LaScO3 (lanthanum scandium oxide) in R-3, no. 148 / PET-MAD-S 1.6 (machine-learned potential) / volume of the conventional unit cell (hexagonal axes) 428.9 Å³ / number of formula units Z 6
AlGaSb2 in P-4m2, no. 115 / PBE / volume of the conventional unit cell 119.9 Å³ / number of formula units Z 1
MgZnCdHgSe4 in I-4, no. 82 / MACE-MPA-0 (machine-learned potential) / unit-cell volume 446.1 Å³ / number of atoms in the cell 16
Pb3Si5 in R3m, no. 160 / HSE06 / volume of the unit cell (hexagonal axes) 645.5 Å³ / number of atoms in the cell 24
Ca2CdPd2 in C2/m, no. 12 / r2SCAN / volume of the unit cell (Z = 2) 226.3 Å³
W2IrCu in Pmm2 / r2SCAN / conventional cell volume (Z = 1) 57.44 Å³ / volume per atom 14.36 Å³
beta-GaSe in P63/mmc / PBE+D3(BJ) / cell volume 196.3 Å³ / number of atoms in the cell 8 / volume per atom 24.54 Å³
TaSeBr in R3m, no. 160 / vdW-DF-cx / cell volume (hexagonal axes, Z = 12) 829.4 Å³ / volume per atom 23.04 Å³
CoNi6Zn in Fm-3m, no. 225 / r2SCAN / volume of the conventional unit cell 344.6 Å³ / number of atoms in the cell 32 / volume per atom 10.77 Å³
Mn2RuSn in I-4m2, no. 119 / r2SCAN / cell volume (Z = 2) 123.4 Å³ / volume per atom 15.43 Å³
AgAlSe2 in P-4m2 / r2SCAN / unit cell volume (Z = 1) 98.36 Å³
Zr2Se in Pnma, no. 62 / r2SCAN / volume of the unit cell (Z = 12) 727.9 Å³
SnPtS4 in P3m1 / rev-vdW-DF2 / conventional cell volume (6 atoms) 126.5 Å³
In4Ga4P5As3 in Cm, no. 8 / PBE / volume of the conventional unit cell 788.3 Å³ / number of formula units Z 2 / volume per atom 24.64 Å³
LiCa2SbO in P4/mmm, no. 123 / PBEsol / cell volume V 96.43 Å³ / number of atoms in the cell 5
Cu6BeAl in Fm-3m, no. 225 / r2SCAN / unit cell volume 365.8 Å³ / number of formula units Z 4
LiB (lithium monoboride) in P6_3/mmc, no. 194 / r²SCAN+rVV10 / unit cell volume (Z = 2) 43.24 Å³
Ge7C in Cm, no. 8 / PBEsol / unit-cell volume 315.7 Å³ / number of atoms in the cell 16
MnCoLi2 in P4/mmm, no. 123 / PBEsol (remark: doubtful) / unit cell volume (Z = 1) 48.41 Å³
In5GaAl3Sb3As6 in P31m / PBEsol / unit cell volume 499.7 Å³ / number of atoms in the cell 18 / volume per atom 27.76 Å³
LaPdSb2 in P4/nmm / r2SCAN / cell volume 208.3 Å³ / number of atoms in the cell 8 / volume per atom 26.04 Å³
NiRe2O8 (nickel(II) perrhenate) in P2_13, no. 198 / r²SCAN+U / cell volume 716.8 Å³ / number of atoms in the cell 44
Ti2Ga in P6_3/mmc, no. 194 / HSEsol / unit cell volume (6 atoms) 94.26 Å³ / volume per atom 15.71 Å³
RbAuI2 in C2/m, no. 12 / r²SCAN+rVV10 / unit cell volume 315.8 Å³ / number of atoms in the cell 8 / volume per atom 39.48 Å³